First-principles data

tetragonal Bi₂ErO₄Cl [P4/mmm], O_{Cl} defect
functional: r2SCAN with HSE06 band edges
unpaired electron count at charge +1: 0.00
unpaired electron count at charge 0: 1
unpaired electron count at charge -1: 0.00

CaAl2Te4 [P4/nbm], interstitial Te
functional: r2SCAN+rVV10 with HSE06 band edges
unpaired electron count at charge +2: 0.00
unpaired electron count at charge +1: 1
unpaired electron count at charge 0: 0.00
unpaired electron count at charge -1: 1

tetragonal Au₂SrO₄ [I4₁/a], C_{O} defect
functional: r2SCAN with HSE06 band edges
unpaired electron count at charge +1: 1
unpaired electron count at charge 0: 0.00

monoclinic Na₂Te₂O₅ [C2/c], Na_{Te} defect, on the 8f position with (x, y, z) = (0.06, 0.5, 0.18)
functional: r2SCAN with HSE06 band edges
remark: further charges may be stable
unpaired electron count at charge +1: 0.00
unpaired electron count at charge -1: 0.00
unpaired electron count at charge -2: 1
unpaired electron count at charge -3: 0.00

Y3AlO6 [Cmc21], Mg on Al's site
functional: r2SCAN with HSE06 band edges
remark: further charges may be stable
unpaired electron count at charge 0: 1
unpaired electron count at charge -1: 0.00

monoclinic LuSeO₃F [P2₁/m], N_{O} defect, at (0.08, 0.25, 0.47) on a 2e lattice site
functional: r2SCAN with HSE06 band edges
unpaired electron count at charge +1: 0.00
unpaired electron count at charge 0: 1
unpaired electron count at charge -1: 0.00

triclinic Sr₂B₅O₉(OH)·H₂O [P1], Be_{B} defect, site 1a: 0.35 0.16 0.42
functional: r2SCAN with HSE06 band edges
remark: further charges may be stable
unpaired electron count at charge 0: 1
unpaired electron count at charge -1: 0.00

MoTeO6 [R-3], Co on Mo's site
functional: r2SCAN with HSE06 band edges
remark: further charges may be stable
unpaired electron count at charge -1: 2
unpaired electron count at charge -2: 1

rhombohedral PtZnF₆ [R3̄], Li_{Zn} defect
functional: r2SCAN with HSE06 band edges
remark: further charges may be stable
unpaired electron count at charge 0: 1
unpaired electron count at charge -1: 0.00

AgInTeSe [Cc], Sn on In's site
functional: r2SCAN+rVV10 with HSE06 band edges
unpaired electron count at charge +1: 0.00
unpaired electron count at charge 0: 1

orthorhombic CsN₂H₅ [Pnma], K_{Cs} defect
functional: r2SCAN with HSE06 band edges
unpaired electron count at charge +1: 1
unpaired electron count at charge 0: 0.00

w-AlN, Pt_{Al} defect
functional: r2SCAN with HSE06 band edges
unpaired electron count at charge +3: 0.00
unpaired electron count at charge +2: 1
unpaired electron count at charge +1: 2
unpaired electron count at charge 0: 3
unpaired electron count at charge -1: 2
unpaired electron count at charge -2: 1